Simulation summary

## Os/Co3/Cu2 stack under −0.8% strain
PBEsol results
elastic energy of the magnetic layer and cap: 2.28 J m-2